Computed values

1. krypton [#225]: HSE06+D3 cell volume 218.2 Å³, number of atoms in the cell 4, volume per atom 54.54 Å³
2. Mo3Cr2C2N3 [#107]: PBEsol cell volume 189.5 Å³, number of atoms in the cell 20
3. rubidium barium mercury arsenide (RbBaHgAs) [#216]: HSE06 cell volume 547.6 Å³, number of formula units Z 4, volume per atom 34.23 Å³
4. LiNbO3-type lithium tantalate: PET-OMAD-S (machine-learned potential) cell volume (hexagonal axes) 314.8 Å³, number of atoms in the cell 30